PBEsol gives Li2CsI3 in P-4m2 (external pressure of 4 GPa) a static dielectric constant of 5.
r²SCAN gives Mg2ZnRuO6 in R3 an electrons per atom (filled shells, Zn 3d) of 9.9, a band centre from the Fermi level (filled shells, Zn 3d) of -5.08 eV, an electrons per atom (filled shells, Ru 4d) of 5.4, a band centre from the Fermi level (filled shells, Ru 4d) of -4.79 eV, an electrons per atom (filled shells, O 2p) of 5.1 and a band centre from the Fermi level (filled shells, O 2p) of -3.05 eV.